According to HSE06+D3, an isolated sheet of In8S2Se5Te (Pm) (2 layers thick) has a cleavage energy of 0.19 J/m2. At the r²SCAN level, O6Pd3Zn (Cmmm) shows a formation energy of -0.77 eV/atom. At the r²SCAN level, FO2Sb (C2/c) shows a highest phonon frequency of 905 cm-1, a highest longitudinal phonon frequency at gamma of 905 cm-1, a mean phonon frequency of 368 cm-1, a Debye temperature of the mean phonon frequency of 706 K, a widest phonon gap of 50 cm-1 and a zero point energy of 68.4 meV/atom. According to r²SCAN, a (10-1)-oriented Co2NbZr surface (P21/m) (top layer Co, then Zr) has a surface energy of 2.25 J/m2. At the r2SCAN+D3(BJ) level, Sb8Se5STe6 (Cm) (+3% uniaxial strain along [100], other dimensions held) shows a calculated band gap of 0.55 eV. According to HSE06 with spin–orbit coupling, Cd2SSe (I-42d) has a undoped conductivity over relaxation time (a, 900 K) of 0.00011 ×10¹⁸ per Ω m s and a undoped conductivity over relaxation time (c, 900 K) of 0.00011 ×10¹⁸ per Ω m s. At the r²SCAN level, a Nb3Pb/H-terminated diamond(110) Schottky junction shows an interface energy of 0.37 J/m². At the DD-r2SCANH with spin-orbit coupling level, NaAlTe2 (I4/mcm) shows a calculated band gap of 2.37 eV. According to r²SCAN, In3SrZn (I4mm) has an interband ε2 (3 eV) of 16 and an interband ε2 (5 eV) of 3.6. According to r²SCAN, LiRh3 (Imm2) has an elastic constant (C11) of 398 GPa, an elastic constant (C12) of 109 GPa, an elastic constant (C13) of 135 GPa, an elastic constant (C22) of 349 GPa, an elastic constant (C23) of 121 GPa and an elastic constant (C33) of 326 GPa. At the r2SCAN+rVV10 level, fcc Au(111)/trigonal Si3N4(10-10) (remark: this method failed a lab check: work of separation) shows a work of separation of 1.41 J/m². At the r2SCAN+rVV10 with HSE06 band edges level, cubic Fe3O4(100)/chalcopyrite MgGeAs2(001) (remark: this method failed a lab check: a barrier's change between two metals on one substrate) shows an electron barrier of 0.904 eV and a hole barrier of 0.609 eV. At the r²SCAN level, Ca2PtZn2 (C2/c) shows a width of hyperbolic range of 0.00 eV and a mean interband ε2 from 800 to 2500 nm of 45. At the r²SCAN level, Ti10Sn6Sb (P-31m) shows an electrons per atom (filled shells, Ti 3d) of 3.0, a band centre from the Fermi level (filled shells, Ti 3d) of -1.37 eV, an electrons per atom (filled shells, Sn 5s) of 1.4, a band centre from the Fermi level (filled shells, Sn 5s) of -7.94 eV, an electrons per atom (filled shells, Sn 5p) of 3.1 and a band centre from the Fermi level (filled shells, Sn 5p) of -2.89 eV. At the HSE level, a (010)-oriented Ga2Ru surface (Fddd) (top layer Ga, then Ru, from the bulk band edges) shows a surface ionization energy of 4.53 eV. According to r²SCAN, BaAgIn2 (Cmcm) has a plasma frequency of 3.89 eV, a rms Fermi velocity of 6.05 ×10⁵ m/s, a resistivity times mean free path of 20.8 ×10⁻¹⁶ Ω m², a lowest plasma frequency of 3.45 eV, a highest plasma frequency of 4.31 eV and a resistivity times mean free path along best axis of 17.1 ×10⁻¹⁶ Ω m².